First-principles data

r2SCAN+rVV10 gives Ir(111)/zircon-structured YVO4(100) (remark: this method failed a lab check: a work of adhesion's change between two substrates) a separation work of 0.930 J m-2, an interfacial work of adhesion (bounded above by 2γ of the metal) of 0.932 J m-2 and an equilibrium contact angle of 133 degrees.

r²SCAN gives MgCN2 in R-3m (-3% uniaxial strain parallel to [11-20]) (remark: doubtful) a c-axis κ_lat at 300 K of 32.62 W m-1 K-1.

r2SCAN+rVV10 gives K2UOS3 in Immm an enthalpy of formation of -1.9 eV/atom.

r²SCAN gives Hf6C4P in Cmcm a volume per atom of 14 Å³/atom.

r2SCAN+U predicts that K2MnV2O7 in P-42_1m has a single-axis rms displacement u_rms (K, 0 K) of 0.067 Å, a single-axis rms displacement u_rms (Mn, 0 K) of 0.050 Å, a single-axis rms displacement u_rms (V, 0 K) of 0.044 Å and a single-axis rms displacement u_rms (O, 0 K) of 0.071 Å.

HSE predicts that Cl on O's site in aragonite CaCO3 in Pnma (site 4c at 0.1 0.25 0.58) has a (-/+) CTL above the VBM of 3.36 eV and a (-/+) CTL below the CBM of 2.86 eV.

GGA-PBEsol predicts that Ru at the Ta position in K3HfTa2O9 in P-3m1 (1 in every 6 substituted) has a mean density of states in a window of roughly ±0.4 eV centred on EF of 0.309 states/eV per atom.

r²SCAN gives Ca2Ag6Sn in C2/m a width of the hyperbolic frequency range of 0.00 eV and an average interband ε₂ between 800 and 2500 nm of 43.